{"compound": "ordered Ca0.5Ba0.5SnO3", "space_group": "P4/mmm, #123", "system": "on the lattice of CaBaTi2O6", "method": "DFT (PBE)", "electron effective mass [electron masses]": 0.25}
{"compound": "β-silicon carbide", "system": "+2% uniaxial strain along [110]", "method": "PBE+D3", "remark": "doubtful", "electron effective mass [electron masses]": 0.30, "experiment": "unstrained SiC (zincblende, F-43m): electron mass 0.31 m_e"}
{"compound": "β-tellurium trioxide", "method": "DFT (r2SCAN)", "electron effective mass [electron masses]": 0.56}
{"compound": "In2AlSb3", "space_group": "I-4m2", "system": "on the lattice of Ga2AlSb3", "method": "DFT (PBEsol)", "electron effective mass [electron masses]": 0.29}
{"compound": "rock-salt KCl", "space_group": "Fm-3m", "system": "at 4 GPa", "method": "DFT (PBEsol)", "electron effective mass [electron masses]": 0.41, "experiment": "KCl (Fm-3m) at ambient pressure: electron mass 0.922 m_e (polaron mass, low temperature, cyclotron resonance)"}
{"compound": "YScGaN3", "space_group": "P3m1", "method": "DFT-LDA", "electron effective mass [electron masses]": 0.34}
{"compound": "ZnHfSe3", "space_group": "Cmc2_1, #36", "method": "DFT (r2SCAN)", "electron effective mass [electron masses]": 0.71}
{"compound": "ThZrN2I2", "space_group": "Pmmn, #59", "method": "r2SCAN+rVV10", "electron effective mass [electron masses]": 0.43}